DFT results

K₂Zn₂ScInCl₁₂ (No. 5) was studied in DFT-r2SCAN, where its cell volume equals 994.9 Å³, its number of atoms in the cell equals 36 and its volume per atom equals 27.64 Å³.
Ti₄Ir₃ (No. 2) was studied in DFT-PBEsol, where its cell volume (Z = 2) equals 205.0 Å³.
Within DFT-PBEsol, TiIrAl2 (I-4m2) is found to have a cell volume of 116.2 Å³ and a number of atoms in the cell of 8.
strontium (No. 229) was studied in rev-vdW-DF2, where its cell volume equals 110.5 Å³, its number of atoms in the cell equals 2 and its volume per atom equals 55.26 Å³.
Within r²SCAN+rVV10, NaGaSn₂Br₆ (No. 146) is found to have a cell volume (hexagonal axes, 30 atoms) of 1011 Å³ and a volume per atom of 33.70 Å³.
Within r²SCAN+rVV10, 2H-niobium diselenide is found to have a cell volume of 136.1 Å³ and a number of atoms in the cell of 6.
LaYRu (P21/c) was studied in DFT-r2SCAN, where its cell volume (Z = 4) equals 351.6 Å³.
GeSb₂Se₅ (No. 55) was studied in r²SCAN+rVV10, where its cell volume (Z = 2) equals 397.6 Å³ and its volume per atom equals 24.85 Å³.
LiRhZn₂ (No. 225) was studied in DFT-PBEsol, where its cell volume equals 209.5 Å³ and its number of formula units Z equals 4.
Within DFT-r2SCAN, Ga4Al2PSb5 (Cm) is found to have a cell volume (Z = 2) of 662.6 Å³.
Within DFT-r2SCAN, Ta₂Nb₄O₁₅ (No. 8) is found to have a cell volume of 540.8 Å³ and a number of formula units Z of 2.
Within DFT-r2SCAN, InGa₃Ge₂S₂ (No. 7) is found to have a cell volume of 375.0 Å³ and a number of formula units Z of 2.
Within DFT-r2SCAN, CaIn2PbCl6 (R3) is found to have a cell volume (hexagonal axes) of 959.2 Å³ and a number of formula units Z of 3.
Within DFT-r2SCAN, Mg₂Zr₃Sb₃N (No. 193) is found to have a cell volume of 354.8 Å³ and a number of formula units Z of 2.
Cd7S5Te2 (R3m) was studied in DFT-HSE06, where its cell volume (hexagonal axes, 42 atoms) equals 1179 Å³ and its volume per atom equals 28.07 Å³.
Within r²SCAN+rVV10, TlAlSe₂ (No. 15) is found to have a cell volume of 1773 Å³ and a number of formula units Z of 16.
Within DFT-PBEsol, AlBAsSb (No. 160) (remark: doubtful: the cell's symmetry or starting geometry may have kept it from a lower structure) is found to have a cell volume (hexagonal axes, Z = 3) of 247.1 Å³.
Within DFT-HSE06, BaIrSiO₆ (No. 149) is found to have a cell volume of 123.7 Å³ and a number of atoms in the cell of 9.
ScIn₂AlO₆ (No. 187) was studied in MACE-MPA-0 (machine-learned potential), where its cell volume equals 122.7 Å³ and its number of atoms in the cell equals 10.
Within PET-OMat-S (machine-learned potential), In₂CeAs₂ (No. 164) is found to have a cell volume of 133.9 Å³, a number of formula units Z of 1 and a volume per atom of 26.78 Å³.
chalcopyrite CuGaTe2 (I-42d) was studied in PET-OMAD-S (machine-learned potential), where its cell volume (16 atoms) equals 430.8 Å³ and its volume per atom equals 26.92 Å³.
Within HSE06+D3(BJ), cuprous iodide (No. 67) is found to have a cell volume of 229.6 Å³ and a number of formula units Z of 4.
Within DFT-r2SCAN, Ti2MnIr (P4/mmm) is found to have a cell volume of 55.84 Å³, a number of atoms in the cell of 4 and a volume per atom of 13.96 Å³.
Ta₂ReC₂ (No. 139) was studied in DFT-PBEsol, where its cell volume equals 118.3 Å³ and its number of atoms in the cell equals 10.
Within DFT-r2SCAN, MnCoSi (No. 46) is found to have a cell volume (Z = 12) of 428.8 Å³.
TiNbC (No. 156) was studied in PET-OMat-S (machine-learned potential), where its cell volume equals 41.27 Å³ and its number of atoms in the cell equals 3.
Within DFT-r2SCAN, Ba2Ag2S2Se (C2/m) is found to have a cell volume of 399.3 Å³ and a number of atoms in the cell of 14.
orthorhombic calcium metagermanate perovskite was studied in DFT-PBE, where its cell volume equals 215.8 Å³ and its number of formula units Z equals 4.
TaMo₂Si₄ (No. 38) was studied in MACE-MPA-0 (machine-learned potential), where its cell volume (Z = 4) equals 397.7 Å³ and its volume per atom equals 14.20 Å³.
Within PBE0-1/3, NaLiMnI₄ (No. 82) is found to have a cell volume of 591.3 Å³ and a number of atoms in the cell of 14.
Within DFT-PBEsol, silicon dioxide (No. 1) is found to have a cell volume of 207.1 Å³ and a number of formula units Z of 4.
Hf₂Fe₂Al (No. 71) was studied in DFT-r2SCAN, where its cell volume equals 162.4 Å³, its number of formula units Z equals 2 and its volume per atom equals 16.24 Å³.